First-principles data

[r2SCAN meta-GGA] tetragonal ScZrTiIn (P4/nmm): nearest-neighbour bond length d(Zr–Ti) = 3.04 Å, nearest-neighbour Sc–Sc distance = 3.05 Å, nearest-neighbour bond length d(Zr–In) = 3.05 Å